First-principles data

compound & space group & method & electron mass (along b) [m_e] & electron mass (along a) [m_e] & electron mass (normal to the ab plane) [m_e] \\
\hline
MoCrCa$_2$O$_6$ & P2$_1$/c, #14 & r2SCAN+U & 0.96 & 1.3 & 11 \\